Compound, Space group, System, Functional, Electron mobility at 600 K (AMSET) [cm²/(V s)], "μe (AMSET, 600 K, second-best axis) [cm²/(V s)]", Relative contribution of polar optical phonons to electron scattering in the pure crystal at 600 K [%], Fröhlich scattering rate for electrons in the pristine material at 600 K [per ps], Electron drift mobility μ computed using AMSET at a carrier density of 10¹⁹ cm⁻³ and 600 K [cm²/(V s)], "σ (AMSET, ne = 10¹⁹ cm⁻³, T = 600 K) [S/cm]"
Na2In2Bi2Sb5As, P21/m, "temperature: 600, bands: hse06, carriers: electrons, doping: 19", "AMSET without the carriers' screening of phonons (r²SCAN's bands fitted to HSE06's, with spin-orbit coupling)", 41, 46, 85, 73.9, 37, 60